With DFT-r2SCAN, we obtain for cubic PtIn<sub>2</sub> [Fm-3m] a formation energy of -0.61 eV/atom.
With DFT-r2SCAN, we obtain for triclinic LiSn(PO<sub>4</sub>)(OH) [P-1] an energy above hull of 72 meV/atom, a cohesive energy of 4.73 eV/atom, a density of 3.67 g/cm³ and a formation energy with spin-orbit coupling of -1.979 eV/atom.
Calculations on cubic Mo<sub>2</sub>Mn<sub>21</sub>C<sub>6</sub> [Fm-3m] with DFT-r2SCAN yield a net magnetic moment of 0.52 μB/atom.
With DFT-HSE06, we obtain for triclinic C<sub>12</sub>H<sub>10</sub>N<sub>2</sub>O<sub>3</sub> [P-1] a calculated least direct gap of 2.92 eV and a calculated band gap with spin-orbit coupling of 2.92 eV.
With DFT-r2SCAN, we obtain for Ti2SnP [R3m] an absorption of a small sphere in water (400 to 700 nm) of 12 μm²/μm³ and an absorption of a small sphere in water (700 to 1350 nm) of 5.4 μm²/μm³.
Calculations on rhombohedral Cd<sub>2</sub>Pt<sub>3</sub>O<sub>8</sub> [R-3m] with DFT-r2SCAN yield an electrons per atom (filled shells, Cd 4d) of 9.9, a band centre from the valence band top (filled shells, Cd 4d) of -6.85 eV, an electrons per atom (filled shells, Pt 5d) of 7.6, a band centre from the valence band top (filled shells, Pt 5d) of -3.57 eV, an electrons per atom (filled shells, O 2p) of 5.0 and a band centre from the valence band top (filled shells, O 2p) of -3.74 eV.
With DFT-r2SCAN, we obtain for SrAlSiH [P3m1] a density of 3.12 g/cm³, an energy above competing phases of -54 meV/atom and a cohesive energy of 3.62 eV/atom.
With DFT-r2SCAN, we obtain for rhombohedral Li<sub>3</sub>PdGa<sub>3</sub>O<sub>8</sub> [R-3m] an electrons per atom (filled shells, O 2p) of 5.0 and a band centre from the valence band top (filled shells, O 2p) of -2.51 eV.
Calculations on amorphous 75HfO<sub>2</sub>·18.1Ta<sub>2</sub>O<sub>5</sub>·6.9Al<sub>2</sub>O<sub>3</sub> with r2SCAN+rVV10 (remark: a learned potential made the glass; this method failed its lab check; its conductivities tend to be low) yield a Allen-Feldman thermal conductivity (600 K) of 0.933 W/(m K).
Calculations on Ba2Au3AlGe4 [P-4m2] with DFT-r2SCAN yield a formation energy of -0.52 eV/atom.
Calculations on garnet-type Mn<sub>3</sub>Cr<sub>2</sub>Ge<sub>3</sub>O<sub>12</sub> with r2SCAN+U yield an effective density of valence states at 300 K of 1.2e+20 per cm³, a distance to the next valence band of its spin of 0.00 eV and a distance to the valence top of the other spin of 1.67 eV.
Calculations on triclinic C<sub>10</sub>H<sub>14</sub>CoN<sub>8</sub>O<sub>2</sub> [P-1] with r2SCAN+rVV10 yield an elastic constant (C24) of 2.9 GPa, an elastic constant (C25) of -4.7 GPa, an elastic constant (C26) of -10.3 GPa, an elastic constant (C34) of 1.7 GPa, an elastic constant (C35) of 1.4 GPa and an elastic constant (C36) of -2.4 GPa.
With DFT-r2SCAN, we obtain for orthorhombic Sc<sub>2</sub>Zn<sub>3</sub>In<sub>3</sub> [Pmmm] (remark: metallic, and in good metals electrons carry most of the heat) a bulk over shear modulus of 1.61, a longitudinal sound speed of 4.56 km/s, a transverse sound speed of 2.66 km/s, a mean sound speed of 2.95 km/s, a Debye temperature of 327 K and a minimum lattice thermal conductivity of 0.76 W/(m K).
Calculations on monoclinic Ba<sub>4</sub>Mg(CN<sub>2</sub>)<sub>4</sub>F<sub>2</sub> [P2<sub>1</sub>/c] (at T = 300 K) with DFT-r2SCAN yield a median speed (heat carriers) of 2.3 km/s.
With DFT-r2SCAN, we obtain for KCu2NbS4 [Ama2] a rms displacement along one axis at 0 K (K) of 0.084 Å, a rms displacement along one axis at 0 K (Cu) of 0.053 Å, a rms displacement along one axis at 0 K (Nb) of 0.038 Å and a rms displacement along one axis at 0 K (S) of 0.058 Å.
Calculations on a Vac<sub>Zn</sub> center in cubic Zn<sub>3</sub>BeTe<sub>4</sub> [P-43m] with DFT-HSE06 (remark: further charges may be stable) yield a transition level above valence band (-1/-2) of 0.57 eV and a transition level below conduction band (-1/-2) of 2.21 eV.
With r2SCAN+rVV10, we obtain for NaTl2ScCl6 [P21/c] an electron density of states mass of 5.0 m_e, an effective density of conduction states at 300 K of 2.8e+20 per cm³, a distance to the next conduction band of 0.00 eV, a hole mass of 1.9 m_e, a hole density of states mass of 3.1 m_e and an effective density of valence states at 300 K of 1.4e+20 per cm³.
Calculations on cubic RuTeSe [P2<sub>1</sub>3] with DFT-r2SCAN yield a formation energy of -0.45 eV/atom.
With DFT-PBEsol, we obtain for TiSn2 [I4/mcm] a density of states within about 0.2 eV of the Fermi level of 0.773 states/eV per atom.
With DFT-r2SCAN, we obtain for tetragonal MgPd<sub>12</sub>Al<sub>3</sub> [P4/mmm] a colour CIELAB (L*) of 84, a colour CIELAB (a*) of -2, a colour CIELAB (b*) of 2 and a colour CIELAB (C*) of 3.
With MVS, we obtain for VNi12Ga3 [P4/mmm] a density of states within about 0.4 eV of the Fermi level of 0.711 states/eV per atom, a spin polarisation near the Fermi level of -45.75 % and a largest spin moment on one atom of 0.381 μB.
With DFT-r2SCAN, we obtain for Sr2Rh3Sn4 [Fmmm] an interband ε2 (3 eV) of 10 and an interband ε2 (5 eV) of 5.7.
With DD-RSH-CAM, we obtain for Zn on S's site in MgZn2S3 [Imm2] (site 4d at 0 0.17 0.26) (remark: further charges may be stable) a transition level above valence band (+2/+1) of 2.55 eV, a transition level below conduction band (+2/+1) of 1.97 eV, a transition level above valence band (+1/0) of 2.85 eV, a transition level below conduction band (+1/0) of 1.67 eV, a transition level above valence band (0/-1) of 3.93 eV and a transition level below conduction band (0/-1) of 0.59 eV.
Calculations on hexagonal SrHfZn<sub>4</sub> [P6/mmm] with DFT-r2SCAN yield an interband ε2 (0.5 eV) of 19, an interband ε2 (0.75 eV) of 27, an interband ε2 (1 eV) of 18, an interband ε2 (1.25 eV) of 15, an interband ε2 (1.5 eV) of 18 and an interband ε2 (2 eV) of 18.
With DFT-r2SCAN, we obtain for tetragonal Ti<sub>2</sub>Pd<sub>2</sub>Zn [P4/mbm] a plasma frequency of 3.43 eV, a rms Fermi velocity of 3.77 ×10⁵ m/s, a resistivity times mean free path of 16.5 ×10⁻¹⁶ Ω m², a lowest plasma frequency of 2.60 eV, a highest plasma frequency of 4.66 eV and a resistivity times mean free path along best axis of 9.51 ×10⁻¹⁶ Ω m².
With DFT-r2SCAN, we obtain for O 1s core-level photoemission in monoclinic GaAlO<sub>3</sub> [C2/m] (reference: IrO2, in space group 136) a binding energy from the valence band top of 529.04 eV, a binding energy shift of -0.96 eV, an initial state part of the shift of -3.33 eV and a screening part of the shift of 2.37 eV.
With r2SCAN+rVV10, we obtain for amorphous Si<sub>0.51</sub>Al<sub>0.39</sub>Zr<sub>0.1</sub>O<sub>0.921</sub>N<sub>0.589</sub> (remark: a learned potential made the glass) a density of 3.220 g/cm³, a Young's modulus of 151.771 GPa, a mean coordination of the cations of 4.331, a mean bond length of 1.815 Å and a formation energy of -2.300 eV/atom.
With r2SCAN+rVV10, we obtain for triclinic C<sub>16</sub>H<sub>14</sub>O<sub>10</sub> [P-1] an energy above hull of 139 meV/atom, a cohesive energy of 5.19 eV/atom and a density of 1.72 g/cm³.
With DD-RSH-CAM, we obtain for a Br<sub>Se</sub> center in tetragonal palladium monoselenide [P4<sub>2</sub>/mbc] (16i position, fractional coordinates 0.11, 0.82, 0.22) (remark: further charges may be stable) a transition level above valence band (+1/0) of 0.83 eV and a transition level below conduction band (+1/0) of 0.01 eV.
With r2SCAN+rVV10, we obtain for orthorhombic BaAg<sub>2</sub>SbSe<sub>4</sub> [I222] a field gradient Vzz (Ag) of -13.2 ×10²¹ V/m², a field gradient's asymmetry (Ag) of 0.43, a field gradient Vzz (Ba) of -2.17 ×10²¹ V/m², a field gradient's asymmetry (Ba) of 0.74, a quadrupole coupling size (Ba) of 12.4 MHz and a highest NQR line (Ba) of 6.74 MHz.
With PET-OMAD-S (machine-learned potential), we obtain for orthorhombic lanthanum indium oxide [Pnma] (biaxial ε<sub>∥</sub> = -1.2%, (001) plane) an energy relative to the unstrained cell of 2.708 meV/atom and a mean in-plane stress, positive in tension of -2.620 GPa.
Calculations on orthorhombic Ba<sub>2</sub>LuInSe<sub>5</sub> [Cmc2<sub>1</sub>] with r2SCAN and r2SCAN+rVV10 yield an electronic permittivity of 6.10, an ionic permittivity of 6.93, a refractive index of 2.47, a birefringence of 0.092, a reflectance below the gap of 0.180 and an electronic polarisability of 39.6 Å³ per formula unit.